{"formula": "Au4Ti11N8", "sg": "R-3m", "case": "(0001) surface", "xc": "DFT (r2SCAN)", "remark": "on (0001), next to Au", "energy of dissociatively adsorbed H2O with adjacent fragments, using the r²SCAN functional [eV]": 1.11}